DFT (PBEsol) gives the (101) surface of RbSrCl2Br (P4/mbm) (4.7 Å film) a surface electron affinity of 2.5 eV.